Calculated properties

Lu2Cr2C3 in C2/m, #12; r2SCAN meta-GGA; Lu 5d partial density of states at the Fermi level per eV per Lu atom 0.24; Lu 4f partial density of states at the Fermi level per eV per Lu atom 0.004; Cr 3d partial density of states at the Fermi level per eV per Cr atom 0.82; C 2p partial density of states at the Fermi level per eV per C atom 0.082
PdTe4 in Pmna; r²SCAN+rVV10; Pd 4d partial density of states at the Fermi level per eV per Pd atom 0.23; Te 5s partial density of states at the Fermi level per eV per Te atom 0.019; Te 5p partial density of states at the Fermi level per eV per Te atom 0.38
Cu2Sb in C2/m, #12; r²SCAN+rVV10; Cu 3d partial density of states at the Fermi level per eV per Cu atom 0.10; Sb 5s partial density of states at the Fermi level per eV per Sb atom 0.048; Sb 5p partial density of states at the Fermi level per eV per Sb atom 0.49
Hg4I in C2/m, #12; r²SCAN+rVV10; Hg 5d partial density of states at the Fermi level per eV per Hg atom 0.009; I 5p partial density of states at the Fermi level per eV per I atom 0.19
LaPt2Zn in Pmmn, #59; r2SCAN meta-GGA; La 5d partial density of states at the Fermi level per eV per La atom 0.46; La 4f partial density of states at the Fermi level per eV per La atom 0.059; Pt 5d partial density of states at the Fermi level per eV per Pt atom 0.15; Zn 3d partial density of states at the Fermi level per eV per Zn atom 0.009
Y2PtAl6Si4 in R-3m, #166; r2SCAN meta-GGA; Y 4d partial density of states at the Fermi level per eV per Y atom 0.42; Pt 5d partial density of states at the Fermi level per eV per Pt atom 0.076; Al 3p partial density of states at the Fermi level per eV per Al atom 0.13; Si 3p partial density of states at the Fermi level per eV per Si atom 0.12
HfTiCoCu in F-43m, #216; r2SCAN meta-GGA; Hf 5d partial density of states at the Fermi level per eV per Hf atom 0.46; Ti 3d partial density of states at the Fermi level per eV per Ti atom 0.76; Co 3d partial density of states at the Fermi level per eV per Co atom 0.16; Cu 3d partial density of states at the Fermi level per eV per Cu atom 0.097
Mn3GaN in Pm-3m, #221; r2SCAN meta-GGA; Mn 3d partial density of states at the Fermi level per eV per Mn atom 0.64; Ga 4s partial density of states at the Fermi level per eV per Ga atom 0.044; Ga 4p partial density of states at the Fermi level per eV per Ga atom 0.38; N 2p partial density of states at the Fermi level per eV per N atom 0.087
CaTiTaIr2 in I-4m2, #119; r2SCAN meta-GGA; Ca 3d partial density of states at the Fermi level per eV per Ca atom 0.33; Ti 3d partial density of states at the Fermi level per eV per Ti atom 0.91; Ta 5d partial density of states at the Fermi level per eV per Ta atom 0.83; Ir 5d partial density of states at the Fermi level per eV per Ir atom 0.21
Sr2BiO4 in Pbam, #55; r2SCAN meta-GGA; Sr 4d partial density of states at the Fermi level per eV per Sr atom 0.068; Bi 6s partial density of states at the Fermi level per eV per Bi atom 0.51; Bi 6p partial density of states at the Fermi level per eV per Bi atom 0.006; O 2p partial density of states at the Fermi level per eV per O atom 0.33
MgSc4S5 in I4/m, #87; r2SCAN meta-GGA; Sc 3d partial density of states at the Fermi level per eV per Sc atom 0.95; S 3p partial density of states at the Fermi level per eV per S atom 0.059
Ca2Rh4GaSn3 in P-4m2, #115; r2SCAN meta-GGA; Ca 3d partial density of states at the Fermi level per eV per Ca atom 0.32; Rh 4d partial density of states at the Fermi level per eV per Rh atom 0.45; Ga 4s partial density of states at the Fermi level per eV per Ga atom 0.065; Ga 4p partial density of states at the Fermi level per eV per Ga atom 0.48; Sn 5s partial density of states at the Fermi level per eV per Sn atom 0.053; Sn 5p partial density of states at the Fermi level per eV per Sn atom 0.39
La2RhIn6Sn2 in P4/mmm, #123; r2SCAN meta-GGA; Sn 5p partial density of states at the Fermi level per eV per Sn atom 0.35
AcCoC2 in Amm2, #38; r2SCAN meta-GGA; Ac 6d partial density of states at the Fermi level per eV per Ac atom 0.23; Ac 5f partial density of states at the Fermi level per eV per Ac atom 0.051; Co 3d partial density of states at the Fermi level per eV per Co atom 0.65; C 2p partial density of states at the Fermi level per eV per C atom 0.11
Sr6Sb2PS in P21/c, #14; r²SCAN+rVV10; Sr 4d partial density of states at the Fermi level per eV per Sr atom 0.28; Sb 5s partial density of states at the Fermi level per eV per Sb atom 0.009; Sb 5p partial density of states at the Fermi level per eV per Sb atom 0.075; P 3p partial density of states at the Fermi level per eV per P atom 0.030; S 3p partial density of states at the Fermi level per eV per S atom 0.016
Hf6In2Al in P-62m, #189; r2SCAN meta-GGA; Hf 5d partial density of states at the Fermi level per eV per Hf atom 0.74; In 5s partial density of states at the Fermi level per eV per In atom 0.017; In 5p partial density of states at the Fermi level per eV per In atom 0.16; Al 3p partial density of states at the Fermi level per eV per Al atom 0.13